DFT results

crystal; symmetry; system; method; remark; result
film of orthorhombic Ba3P4(110) on monoclinic Ga2O3(100); -; -; r²SCAN+rVV10; -; "work of separation 0.712 J/m2; shortest nearest-neighbour distance across the interface 2.36 Å; interface dipole barrier -0.966 eV"
Hf3O3N2; Cm, No. 8; point defect C_{O}, Wyck. 2a, frac. coords. 0.11 0 0.18; r²SCAN with HSE06 band edges; further charges may be stable; full width at half maximum of the emission band at 300 K for electron capture at charge +4 0.56 eV
tantalum tungsten molybdenum nitride TaWMo2N4; Pmm2, No. 25; -; PET-MAD-S 1.6 (machine-learned potential); -; E_f -0.59 eV atom⁻¹
RbCs2P; Fm-3m; -; r2SCAN; -; E_f -0.21 eV atom⁻¹
cobalt nickel silicide Co3NiSi8; Pm-3m, No. 221; -; PBEsol; -; "λ_e-ph 0.282; electron mean free path at 300 K 15.37 nm"
Ti2NiIrCu2Al2; P-4m2, No. 115; -; r2SCAN; -; "mean Ti Bader volume 9.5 Å³; mean Ni Bader volume 18.4 Å³; mean Ir Bader volume 25.8 Å³; mean Cu Bader volume 14.9 Å³; mean Al Bader volume 7.2 Å³"
cubic Laves phase YbFe2; Fd-3m, No. 227; -; r2SCAN; -; "average net Bader charge per Yb atom 1.16 e; average net Bader charge per Fe atom -0.58 e"
indium gallium zinc oxide (InGaZnO4); P2/m, No. 10; Al_{Zn}-Sn_{Ga}, ordered alloy; HSE06; -; "E_b (positive if bound) for Fermi energy at the valence band edge -0.34 eV; E_b (positive if bound) for Fermi energy at mid-gap -0.34 eV; E_b (positive if bound) for Fermi energy at the conduction band edge -0.34 eV; E_b (positive if bound) for neutral pair from neutral constituents -0.34 eV"